Simulation summary

Q: What does r2SCAN give for sodium metagallate (R3̄m, no. 166)?
A: The density is 5.08 g/cc, the energy relative to competing phases is 16 meV/atom and the energy of cohesion is 4.44 eV/atom.
Experiment gives NaGaO2 (β-NaFeO2 type, Pna21) a density of 3.91 g/cm³.

Task: estimate the r²SCAN+rVV10 result for AlSeCl₇ (P3, no. 143).
Answer: density 2.21 g/cc, energy relative to competing phases 51 meV/atom and energy of cohesion 2.80 eV/atom